MACE-MPA-0 (machine-learned potential) run on tetragonal NbO4Zr in P-4m2, No. 115 finished: volume of the conventional unit cell = 67.84 Å³, number of formula units Z = 1
r2SCAN run on fluorite-type Ga2Pt in Fm-3m, No. 225 finished: unit cell volume (Z = 4) = 209.0 Å³, volume per atom = 17.42 Å³
PBE run on trigonal CN3VW3 in P3m1, No. 156 finished: cell volume (8 atoms) = 80.70 Å³
r2SCAN run on Fe3Co7 in P4/mmm finished: unit-cell volume = 112.2 Å³, number of atoms in the cell = 10
LDA+U run on MnCo2ZnF8 in Pm (remark: doubtful: the cell isn't fully relaxed) finished: unit-cell volume = 132.2 Å³, number of formula units Z = 1, volume per atom = 11.02 Å³
r2SCAN run on Sr2SnWO6 in P-1 finished: volume of the conventional unit cell = 599.2 Å³, number of formula units Z = 4, volume per atom = 14.98 Å³
MACE-MPA-0 (machine-learned potential) run on monoclinic GaNbO4 (gallium orthoniobate) in P2/c, No. 13 finished: volume of the unit cell (12 atoms) = 133.4 Å³
HISS run on tetragonal PdRu3Y4 in P4/mmm, No. 123 finished: unit cell volume (8 atoms) = 158.4 Å³, volume per atom = 19.80 Å³
r2SCAN+rVV10 run on orthorhombic As4Ca4Hf in P212121, No. 19 finished: unit cell volume (Z = 4) = 906.8 Å³
r2SCAN+rVV10 run on orthorhombic AgGeMg2PdSb in I212121, No. 24 finished: unit-cell volume = 485.5 Å³, number of atoms in the cell = 24, volume per atom = 20.23 Å³
PET-MAD-S 1.6 (machine-learned potential) run on tetragonal Ba3Ge2 in P43212, No. 96 finished: volume of the conventional unit cell (20 atoms) = 680.3 Å³
CHGNet 0.3.0 (machine-learned potential) run on fcc palladium finished: volume of the conventional unit cell (4 atoms) = 61.77 Å³